{"formula": "Sr4SeS3", "sg": "Pm-3m", "xc": "r2SCANh", "remark": "doubtful: it includes the strain energy of another functional's geometry", "energy of mixing from SrS and SrSe in the Fm-3m structure [meV/atom]": 10.95}